At the r2SCAN+rVV10 level, Sn₃Sb [P4/mmm, No. 123] shows a computed bandgap of 0.00 eV. According to r2SCAN, Cs₂Ca₂NpO₆ [C2/m, No. 12] has a saturation magnetisation μ_0M_s of 0.054 T. According to r2SCAN, Eu₂TiSbO₇ [Ima2, No. 46] has a Eu 5d contribution to N(EF) in states per eV per Eu atom of 0.053, a Eu 4f contribution to N(EF) in states per eV per Eu atom of 3.57, a Ti 3d contribution to N(EF) in states per eV per Ti atom of 0.025, a Sb 5s contribution to N(EF) in states per eV per Sb atom of 0.001, a Sb 5p contribution to N(EF) in states per eV per Sb atom of 0.011 and an O 2p contribution to N(EF) in states per eV per O atom of 0.051. At the r2SCAN with HSE06 band edges level, chlorine on the oxygen site in Sr₃B₆O₁₁F₂ [P2₁, No. 4] (2a (0.05, 0.48, 0.45), allowed μi giving the lowest defect ΔHf) shows a formation energy at the VBM for charge state +1 of -0.05 eV, a formation energy at the VBM for charge state 0 of 5.15 eV and a formation energy at the VBM for charge state -1 of 9.44 eV. At the r2SCAN level, Cu₅Ni [P4/mmm, No. 123] shows a V/N of 11.2 Å^3/atom. At the vdW-DF3-opt1 level, a (001) film of InSn₂ (≈7 Å thick, Sn → Pb substitution at the outermost Sn sites) shows a work function φ of 3.77 eV. According to r2SCAN+rVV10, Cs₂KNaSe₂ [Ibam, No. 72] has a nearest-neighbour Na–Se distance of 2.98 Å, a nearest-neighbour K–Se distance of 3.19 Å and a nearest-neighbour Cs–Se distance of 3.58 Å. At the PET-MAD-S 1.6 (machine-learned potential) level, Ag₂ZnGeSe₂Te₂ [P1, No. 1] shows an isotropic shear modulus μ (Hill approximation) of 10.15 GPa, an aggregate Young's modulus Y (VRH) of 28.26 GPa, an isotropic Poisson ratio (VRH) of 0.392, a polycrystalline longitudinal elastic wave velocity vl of 3.171 km s⁻¹, an isotropic aggregate VS of 1.339 km s⁻¹ and a Debye temperature from elastic constants of 148.3 K. At the r2SCAN+U level, BaYCoMnO₅ [Cm, No. 8] shows a phonon contribution to the Helmholtz free energy (T = 50 K) of 51 meV per atom, a phonon contribution to the Helmholtz free energy (T = 100 K) of 49 meV per atom, a phonon contribution to the Helmholtz free energy (T = 200 K) of 37 meV per atom, a phonon contribution to the Helmholtz free energy (T = 298 K) of 17 meV per atom, a phonon contribution to the Helmholtz free energy (T = 600 K) of -85 meV per atom and a phonon contribution to the Helmholtz free energy (T = 1000 K) of -278 meV per atom. According to r2SCAN with HSE06 band edges, an antimony-site vacancy in AuSbO₃ [C2/m, No. 12] (remark: further charges may be stable; The perfect crystal gains by a distortion that a defect or a carrier set off in another calculation, so it is probably unstable at 0 K, and these numbers are for the undistorted form) has a transition level ε(−2/−1) measured from the VBM of 0.40 eV and a transition level ε(−2/−1) measured down from the CBM of 0.12 eV. At the r2SCAN+rVV10 level, FeRuS₂ [P-4m2, No. 115] shows a bare plasma frequency ωpl of 0.90 eV, a √⟨v_F²⟩ of 3.16 ×10⁵ m/s, a ρ0 × λ of 199 ×10⁻¹⁶ Ω m², a lowest plasma frequency ωp of 0.32 eV, a maximum plasma frequency of 1.08 eV and a ρ × λ (best axis) of 138 ×10⁻¹⁶ Ω m². At the r2SCAN level, D024 ZrPd3 [P63/mmc] shows a mean vibrational wavenumber of the Zr sublattice of 152 cm-1 and a mean vibrational wavenumber of the Pd sublattice of 143 cm-1. At the r2SCAN+U level, CuCr₂PuO₈ [Cmmm, No. 65] shows an average QTAIM charge of Cu of 1.38 e, an average QTAIM charge of Cr of 2.04 e, an average QTAIM charge of Pu of 2.68 e and an average QTAIM charge of O of -1.02 e. According to r2SCAN, YHfNi₂As₂ [P6₃/mmc, No. 194] has a single-crystal elastic constant C11 of 263 GPa, a single-crystal elastic constant C12 of 132 GPa, a single-crystal elastic constant C13 of 68.7 GPa, a single-crystal elastic constant C33 of 201 GPa and a single-crystal elastic constant C44 of 80.1 GPa. According to r2SCAN, K₃LiRhO₄ [C2/c, No. 15] has a ΔHf of -1.46 eV atom⁻¹. According to r2SCAN, Hf₂As [Pnnm, No. 58] has a Fermi-level DOS including spin-orbit effects of 0.52 per eV per atom.